Computed values

| compound | symmetry | functional | result |
|---|---|---|---|
| Ca-Au-Ag compound Ca₆AuAg | I4/mmm | DFT (r2SCAN) | unit-cell volume 528.7 Å³; number of atoms in the cell 16 |
| PdPt3Ge2Si2 | Pm | PET-MAD-S 1.6 (machine-learned potential) | volume of the conventional unit cell (8 atoms) 125.9 Å³ |
| Zr₂GeSiO₈ | I-4 | DFT (PBE) | conventional cell volume (24 atoms) 250.1 Å³ |
| Ir-Pt-Ni-Al compound IrPtNi₄Al₆ | I4mm | hybrid DFT (HSE06) | cell volume V 301.2 Å³; number of formula units Z 2 |
| α-ditantalum carbide | P-3m1 | AM05 | cell volume 40.78 Å³; number of formula units Z 1 |
| Ga2AlNAs2 | Cm | PET-OMat-S (machine-learned potential) | unit-cell volume 234.4 Å³; number of atoms in the cell 12; volume per atom 19.53 Å³ |
| silver iron fluoride AgFeF₄ | Cmmm | MACE-MPA-0 (machine-learned potential) | cell volume V 184.5 Å³; number of atoms in the cell 12; volume per atom 15.37 Å³ |
| gray tin (elemental tin) | - | SCAN | unit cell volume (8 atoms) 279.0 Å³; volume per atom 34.87 Å³ |
| dizirconium carbide (Zr₂C) | R-3m | PET-OMat-S (machine-learned potential) | conventional cell volume (hexagonal axes, Z = 3) 155.9 Å³ |
| Mn₂Si₄O₁₁ | P-1 | r2SCAN+U+rVV10 | volume of the conventional unit cell (17 atoms) 231.2 Å³ |
| In₃Sb₃SeTe₅S₃ | Cm | PBE+D3(BJ) | volume of the conventional unit cell 825.6 Å³; number of atoms in the cell 30 |
| thallium lithium copper bromide TlLiCu₂Br₄ | I222 | hybrid DFT (HSE06) | cell volume V 475.5 Å³; number of formula units Z 2 |
| Ti₄C₃O | R-3m | DFT (r2SCAN) | conventional cell volume (hexagonal axes) 243.7 Å³; number of atoms in the cell 24 |
| MgTl₂SiTe₄ | I-42m | hybrid DFT (HSE06) | conventional cell volume (16 atoms) 517.5 Å³ |
| Cu-Pt compound Cu₂Pt₃ | P-3m1 | PET-OMAD-S (machine-learned potential) | cell volume (5 atoms) 73.11 Å³ |
| Zr-Pt-Zn compound Zr₂Pt₂Zn₃ | C2/m | DFT (r2SCAN) | unit-cell volume 236.6 Å³; number of formula units Z 2 |